DFT (r2SCAN) run on Sm3MnAlS7 (space group P6_3, #173) finished: volume of the unit cell = 517.9 Å³, number of formula units Z = 2
PET-OMAD-S (machine-learned potential) run on hexagonal K3Sb finished: conventional cell volume (8 atoms) = 333.3 Å³
r2SCAN-L run on AuInTe2 (space group P1, #1) finished: cell volume = 262.9 Å³, number of atoms in the cell = 8, volume per atom = 32.86 Å³
DFT-LDA run on Mg4Se3S (space group R3m, #160) finished: unit-cell volume (hexagonal axes) = 736.6 Å³, number of formula units Z = 3, volume per atom = 30.69 Å³
DFT (PBEsol) run on Ga2AlBSb4 (space group Cm, #8) finished: unit cell volume = 412.6 Å³, number of formula units Z = 2
DFT (r2SCAN) run on ordered Mg0.75Zn0.25O (space group P-6m2, #187) finished: unit cell volume (8 atoms) = 88.56 Å³, volume per atom = 11.07 Å³
DFT (r2SCAN) run on PaTc3B2 (space group P6/mmm) finished: volume of the unit cell = 81.36 Å³, number of atoms in the cell = 6
DFT (r2SCAN) run on Ba2SrTi3O9 (space group Cmc2_1, #36) finished: volume of the unit cell (Z = 4) = 780.0 Å³
DFT (r2SCAN) run on Sc5Ir6In (space group Immm) finished: unit-cell volume (Z = 2) = 397.0 Å³, volume per atom = 16.54 Å³
r2SCAN+rVV10 run on Y2Be2(BO3)3(OH)·H2O (space group P1, #1) finished: unit-cell volume = 204.5 Å³, number of formula units Z = 1
hybrid DFT (HSE06) run on zinc blende MgS finished: volume of the conventional unit cell (Z = 4) = 181.1 Å³
DFT (PBEsol) run on Hf6GaBi2 (space group P-62m, #189) finished: volume of the unit cell (Z = 1) = 192.8 Å³